DFT results

1. Ti2CrRh9 in P4/mmm: r²SCAN DOS at the Fermi level 0.78 per eV per atom